With r2SCAN meta-GGA, we obtain for KSeO2Cl in P21/m an effective mass of electrons of 0.59 m0.
With r2SCAN meta-GGA, we obtain for Cd4GeS6 in Cc an effective mass of electrons of 0.23 m0.
With rVV10, we obtain for C22H14N2O2S in C2/c ((100)-plane biaxial strain: -0.8%) (remark: doubtful) an effective mass of electrons of 3.88 m0.
Calculations on BaNd2CoS5 in I4/mcm with r2SCAN meta-GGA yield an effective mass of electrons of 2.20 m0.